First-principles data

When Br vacancy in C21H14BrClN2 (P-1) is calculated with DD-RSH-CAM, the E(0/−) - E_VBM is 3.94 eV and the E_CBM - E(0/−) is 1.43 eV.